{"formula": "As3 Fe4 Ge1", "sg": "Pm, #6", "xc": "DFT-r2SCAN", "average Bader volume per Fe atom [Å³]": 11.0, "average Bader volume per Ge atom [Å³]": 15.9, "average Bader volume per As atom [Å³]": 17.3}
{"formula": "Ba1 Cu1 S3 Sc1", "sg": "Cmcm, #63", "xc": "DFT-r2SCAN", "average Bader volume per Ba atom [Å³]": 25.2, "average Bader volume per Cu atom [Å³]": 12.6, "average Bader volume per Sc atom [Å³]": 10.2, "average Bader volume per S atom [Å³]": 26.8}
{"formula": "Hg5At2", "sg": "C2/m", "xc": "r2SCAN+rVV10", "average Bader volume per Hg atom [Å³]": 28.4, "average Bader volume per At atom [Å³]": 41.3}
{"formula": "K2In2RuO6", "sg": "C2/m", "xc": "DFT-r2SCAN", "average Bader volume per K atom [Å³]": 18.8, "average Bader volume per In atom [Å³]": 12.3, "average Bader volume per Ru atom [Å³]": 11.2, "average Bader volume per O atom [Å³]": 14.7}
{"formula": "Sr3US6", "sg": "R-3c", "xc": "r2SCAN+rVV10", "average Bader volume per Sr atom [Å³]": 19.0, "average Bader volume per U atom [Å³]": 16.8, "average Bader volume per S atom [Å³]": 32.4}
{"formula": "Gd1 Ge2 Pt2", "sg": "P4/nmm, #129", "xc": "DFT-r2SCAN", "average Bader volume per Gd atom [Å³]": 17.6, "average Bader volume per Pt atom [Å³]": 22.6, "average Bader volume per Ge atom [Å³]": 15.1}
{"formula": "Ba1 Ga1 In2 Mg1", "sg": "I-4m2, #119", "xc": "DFT-r2SCAN", "average Bader volume per Ba atom [Å³]": 29.3, "average Bader volume per Mg atom [Å³]": 9.2, "average Bader volume per In atom [Å³]": 36.5, "average Bader volume per Ga atom [Å³]": 27.5}
{"formula": "C5H7N3O2", "sg": "P21/c, #14", "xc": "r2SCAN+rVV10", "average Bader volume per C atom [Å³]": 8.5, "average Bader volume per H atom [Å³]": 6.0, "average Bader volume per O atom [Å³]": 15.4, "average Bader volume per N atom [Å³]": 12.8}